{"compound": "As2BaF12", "space_group": "P1", "system": "germanium at the arsenic position (Ge_As), on the 1a site, fractional coordinates 0.9, 0.67, 0.74", "method": "HSE06", "remark": "further charges may be stable", "transition level ε(0/+1) measured from the VBM [eV]": 0.42, "transition level ε(0/+1) measured down from the CBM [eV]": 7.64, "transition level ε(-1/0) measured from the VBM [eV]": 2.48, "transition level ε(-1/0) measured down from the CBM [eV]": 5.57}